When monoclinic InGaAl4As4P2 in Cm is calculated with r²SCAN, the cell volume V is 548.5 Å³ and the number of atoms in the cell is 24.

We ran r²SCAN on Sr2Pd3H9 in P4/mmm and found that its cell volume V (Z = 1) is 151.9 Å³.

When tetragonal ordered Hf0.75Zr0.25SiS in I4mm is calculated with PET-OMat-S+D3(BJ) (machine-learned potential), the cell volume V is 390.2 Å³ and the number of atoms in the cell is 24.

We ran r²SCAN on orthorhombic LiGa3 intermetallic in Cmmm and found that its cell volume V (8 atoms) is 131.5 Å³.

When cubic Fe2CoNi intermetallic in Fm-3m is calculated with r²SCAN, the cell volume V (16 atoms) is 183.7 Å³.

When C10ZnMn2O10 in P-1 is calculated with r2SCAN+rVV10, the cell volume V is 326.4 Å³ and the number of atoms in the cell is 23.

When cubic SrPb3 intermetallic in Pm-3m is calculated with GGA-PBEsol, the cell volume V (4 atoms) is 120.2 Å³ and the volume per atom is 30.06 Å³.

We ran GGA-PBEsol on rhombohedral Rh4Co intermetallic in R-3m and found that its cell volume V (hexagonal axes) is 195.0 Å³, its number of formula units Z is 3 and its volume per atom is 13.00 Å³.

We ran PW91 on orthorhombic InBPAs in Pmm2 and found that its cell volume V is 77.33 Å³ and its number of atoms in the cell is 4.

When monoclinic PbTi(AsO4)2 in C2/m is calculated with r²SCAN, the cell volume V (24 atoms) is 336.5 Å³ and the volume per atom is 14.02 Å³.

When Sc8NiCu2 in C2/m is calculated with r²SCAN, the cell volume V is 442.0 Å³ and the number of formula units Z is 2.

We ran LDA on trigonal ordered Mg0.5Cd0.5S in P3m1 and found that its cell volume V is 91.99 Å³ and its number of atoms in the cell is 4.

We ran GGA-PBEsol on InGaO3 in R32 and found that its cell volume V (hexagonal axes, 30 atoms) is 336.4 Å³.

We ran GGA-PBE on α-CaF2 and found that its cell volume V (12 atoms) is 169.7 Å³.

When orthorhombic Mg2ZnCdPt2O8 in Imm2 is calculated with GGA-PBEsol, the cell volume V is 323.6 Å³ and the number of formula units Z is 2.

We ran MS1 on tetragonal cesium strontium fluoride Cs2SrF4 in I4/mmm and found that its cell volume V is 346.3 Å³ and its number of atoms in the cell is 14.

We ran HSE on tetragonal NiAuSn4 intermetallic in P4/mmm and found that its cell volume V is 135.7 Å³, its number of atoms in the cell is 6 and its volume per atom is 22.62 Å³.

When tetragonal FeNiSn4 intermetallic in I422 is calculated with r²SCAN, the cell volume V is 228.6 Å³ and the number of atoms in the cell is 12.

We ran r²SCAN on monoclinic TiSi2O6 in C2/c and found that its cell volume V is 418.7 Å³, its number of atoms in the cell is 36 and its volume per atom is 11.63 Å³.

We ran PET-MAD-S 1.6 (machine-learned potential) on rhombohedral KScSeTe in R3m and found that its cell volume V (hexagonal axes) is 350.1 Å³ and its number of formula units Z is 3.

When Be2PN3 in Imm2 is calculated with r²SCAN, the cell volume V (Z = 2) is 93.12 Å³.

We ran MACE-MPA-0 (machine-learned potential) on ε-Cu3Sn in Pmmn and found that its cell volume V (Z = 2) is 115.4 Å³.

When monoclinic ordered Rb0.5Na0.5NO3 in Cm is calculated with r²SCAN, the cell volume V (20 atoms) is 286.8 Å³.

We ran GGA-PBEsol on rhombohedral lanthanum palladium germanide La2Pd3Ge in R-3m and found that its cell volume V (hexagonal axes) is 348.1 Å³ and its number of formula units Z is 3.